Simulation summary

Q: What does HSE06 give for Ca6 S8 Zr1 (space group Fm-3m, cubic)?
A: The unit cell dimension a is 11.32 Å, the ρ_calc is 2.696 g/cm^3 and the average nearest-neighbour interatomic distance is 2.718 Å.

Task: estimate the PBEsol result for Ba1 Mn2 Nd1 O5 (space group P4/mmm, tetragonal).
Answer: unit cell dimension a 3.898 Å, lattice constant c 7.458 Å, ρ_calc 6.908 g/cm^3 and average nearest-neighbour interatomic distance 2.110 Å

Task: estimate the MS2 result for rock-salt titanium monocarbide.
Answer: unit cell dimension a 4.321 Å
Measurements on TiC (Fm-3m) find a = 4.32 Å.

Task: estimate the r²SCAN result for Ba1 Bi2 Ca1 Zn1 (space group Cmc2_1, orthorhombic).
Answer: unit cell dimension a 4.770 Å, lattice constant b 18.60 Å, lattice constant c 7.521 Å, ρ_calc 6.575 g/cm^3, average nearest-neighbour interatomic distance 3.063 Å and Bi–neighbour distance averaged over the 2 closest atoms 2.867 Å

Q: What does r2SCAN+D3 give for Hg3AsS4Br (space group P63mc)?
A: The unit cell dimension a is 7.480 Å and the lattice constant c is 9.315 Å.
Experimentally, it has a = 7.43, c = 9.364 Å (hexagonal).

Task: estimate the r2SCAN+rVV10 result for Te substituting for Br (next to 3 Mn) in MnFeBr4 (space group R-3m) (1 in 16).
Answer: unit cell dimension a 3.773 Å, lattice constant c 37.96 Å, average distance from the impurity site to the 3 nearest atoms 2.734 Å and ΔV/V (per-atom volumes) 1.534 %

Q: What does r²SCAN give for Rb2BaSn2Se4 (space group C2/m)?
A: The unit cell dimension a is 18.56 Å, the lattice constant b is 4.296 Å, the lattice constant c is 8.925 Å, the ρ_calc is 4.573 g/cm^3, the average nearest-neighbour interatomic distance is 2.937 Å and the β (conventional cell) is 118.4 deg.

Task: estimate the HSE06 result for Au2 Cs3 I1 (space group Immm, orthorhombic) (uniaxial strain ∥ [001]: -1%).
Answer: unit cell dimension a 5.390 Å, lattice constant b 7.622 Å, lattice constant c 15.95 Å, ρ_calc 4.662 g/cm^3, average nearest-neighbour interatomic distance 3.744 Å and shortest Cs–neighbor distance in the first coordination shell 3.721 Å